Crystal; Space group; Method; Result
monoclinic MgBe3O4; Cm; SevenNet-l3i5 (machine-learned potential); unit-cell volume (Z = 2) 131.4 Å³
monoclinic Ag2MgSnSe4; Pc; r2SCAN; "unit cell volume 438.9 Å³; number of formula units Z 2"